DFT results

Calculations on SnAu2Sc [P4/mmm] with PET-OMat-S (machine-learned potential) yield a unit cell volume (4 atoms) of 80.61 Å³.
Calculations on rhombohedral Bi2Se3 with PBE+D3(BJ) yield a volume of the conventional unit cell (hexagonal axes, 15 atoms) of 421.9 Å³.
With PET-OMAD-S (machine-learned potential), we obtain for Zn3PtBa [I4mm] a unit cell volume of 207.2 Å³, a number of atoms in the cell of 10 and a volume per atom of 20.72 Å³.
Calculations on RuPtNi4Si6 [I-42m] with GGA-PBEsol yield a unit cell volume of 320.4 Å³ and a number of atoms in the cell of 24.
With MACE-MPA-0 (machine-learned potential), we obtain for VRuN [I-4m2] a unit cell volume of 130.0 Å³ and a number of atoms in the cell of 12.
Calculations on BaIr2Sb2 [I4/mmm] with r²SCAN yield a unit cell volume of 250.1 Å³ and a number of atoms in the cell of 10.
With r²SCAN, we obtain for Li2PdH2 [I4/mmm] a cell volume V (Z = 2) of 98.10 Å³.
Calculations on ScLiO2 [P63/mmc] with GGA-PBE yield a cell volume of 101.5 Å³, a number of atoms in the cell of 8 and a volume per atom of 12.69 Å³.
With GFN1-xTB (tight binding), we obtain for GaAlP2 [R3m] a volume of the unit cell (hexagonal axes) of 526.3 Å³, a number of atoms in the cell of 24 and a volume per atom of 21.93 Å³.
With HSE, we obtain for Ga4Ca3O9 [P-1] a unit-cell volume (Z = 2) of 443.8 Å³ and a volume per atom of 13.87 Å³.
With PET-OMat-S (machine-learned potential), we obtain for In2Sc2BN5 [R3m] a volume of the unit cell (hexagonal axes) of 328.0 Å³ and a number of formula units Z of 3.
Calculations on TiTa2CrN4 [R3m] with GGA-PBEsol yield a volume of the conventional unit cell (hexagonal axes) of 232.4 Å³ and a number of formula units Z of 3.